Simulation summary

MgHg<sub>2</sub>S<sub>3</sub> (space group Cmc2<sub>1</sub>), hole self-trapping by r2SCAN+rVV10 (remark: no self-trapped carrier was found) → self-trapping energy 0.00 eV